Simulation summary

At the PET-MAD-S 1.6 (machine-learned potential) level, SSn<sub>5</sub>Te<sub>4</sub> (space group C2/m) shows a formation energy of -0.29 eV per atom. At the r²SCAN level, Hf<sub>2</sub>MgPd<sub>9</sub> (space group P4/mmm) shows a Hf 5d PDOS at E<sub>F</sub> (states/eV/Hf atom) of 0.38 and a Pd 4d PDOS at E<sub>F</sub> (states/eV/Pd atom) of 0.31. At the r²SCAN level, Ba<sub>2</sub>O<sub>4</sub>Rh (space group I4<sub>1</sub>/acd) (at 300 K) (remark: metallic, and in good metals electrons carry most of the heat; the lattice part leaves out scattering by electrons, so may be too high) shows a κ<sub>L</sub> of 2.4 W/(m·K), a κ<sub>lat</sub> without phonon-isotope scattering of 2.4 W/(m·K), a phonon thermal conductivity κ<sub>ph</sub> in grains of size 100 nm of 2.0 W/(m·K), a phonon thermal diffusivity of 1.0 mm²/s, a C<sub>V</sub> of 2.35 MJ/(m³ K) and a heat-capacity-weighted phonon–phonon linewidth in per cent of frequency of 5.3. According to AMSET without the carriers' screening of phonons (r2SCAN's bands fitted to HSE06's, with spin-orbit coupling), Ga<sub>4</sub>GeSb<sub>2</sub>Se (space group I-42m) has a ratio of POP to total scattering rate for holes in the pristine crystal at T = 300 K of 85 %, an AMSET p-type PF_best/PF_worst at 300 K and the optimal doping for the best axis of 1.1, a doping-optimised p-type AMSET power factor along the most favourable axis at 300 K of 20.5 μW/(cm K²), a σ (p = 10¹⁹ cm⁻³, 300 K, AMSET) of 280 S/cm and a μ<sub>h</sub> (p = 10¹⁹ cm⁻³, 300 K, AMSET) of 175 cm²/(V s).